r²SCAN and r²SCAN+rVV10 predicts that lizardite (Mg<sub>3</sub>Si<sub>2</sub>O<sub>5</sub>(OH)<sub>4</sub>) [P31m] (remark: signs depend on the cell's orientation) has a linear electrooptic coefficient r33 (electronic only) of 0.65 pm/V, a linear electrooptic coefficient r13 (electronic only) of 0.03 pm/V, a linear electrooptic coefficient r11 (electronic only) of 0.13 pm/V and a linear electrooptic coefficient r51 (electronic only) of 0.03 pm/V. DFT-r2SCAN gives orthorhombic beryllium ammonium phosphate [Pna2<sub>1</sub>] (remark: signs depend on the cell's orientation) a linear electrooptic coefficient r13 (electronic only) of -0.14 pm/V, a linear electrooptic coefficient r33 (electronic only) of 0.17 pm/V, a linear electrooptic coefficient r42 (electronic only) of -0.27 pm/V, a linear electrooptic coefficient r23 (electronic only) of -0.27 pm/V and a linear electrooptic coefficient r51 (electronic only) of -0.14 pm/V. DFT-r2SCAN gives tetragonal Li<sub>2</sub>SrGeS<sub>4</sub> [I-42m] (remark: signs depend on the cell's orientation) a linear electrooptic coefficient r63 (electronic only) of 1.38 pm/V and a linear electrooptic coefficient r41 (electronic only) of 1.39 pm/V.